Computed values

Formula & Symmetry & Case & Functional & Defect formation energy at mid-gap [eV] \\
\hline
ZnSn$_2$O$_5$ & Cmcm & F replacing O, Wyckoff site 8f, x = 0, y = 0.05, z = 0.11, optimal growth conditions for forming this defect & r2SCAN with HSE06 band edges & -1.07 \\